monoclinic Ca2GaVO6 (P2_1/c, No. 14), evaluated at temperature T = 300 K by r²SCAN -> single-grain lattice thermal conductivity κl (a axis, 100 nm grain) 3.5 W/(m·K), grain-interior phonon thermal conductivity parallel to b at 100 nm grain size 3.4 W/(m·K), lattice thermal conductivity κL of an individual 100 nm crystallite along the c axis 3.6 W/(m·K)
monoclinic Ni2PdF8 (C2/m, No. 12), evaluated at temperature T = 300 K by r²SCAN+U -> single-grain lattice thermal conductivity κl (a axis, 100 nm grain) 3.3 W/(m·K), grain-interior phonon thermal conductivity parallel to b at 100 nm grain size 4.3 W/(m·K), lattice thermal conductivity κL of an individual 100 nm crystallite along the c axis 3.3 W/(m·K)
ZnMn2O4 (I41/amd), at 300 K by r²SCAN+U -> single-grain lattice thermal conductivity κl (a axis, 100 nm grain) 11 W/(m·K), grain-interior phonon thermal conductivity parallel to b at 100 nm grain size 11 W/(m·K), lattice thermal conductivity κL of an individual 100 nm crystallite along the c axis 5.7 W/(m·K)
trigonal Mn4Ta2O9 (P-3c1, No. 165), evaluated at temperature T = 300 K by r²SCAN+U -> single-grain lattice thermal conductivity κl (a axis, 100 nm grain) 2.9 W/(m·K), grain-interior phonon thermal conductivity parallel to b at 100 nm grain size 2.9 W/(m·K), lattice thermal conductivity κL of an individual 100 nm crystallite along the c axis 3.1 W/(m·K)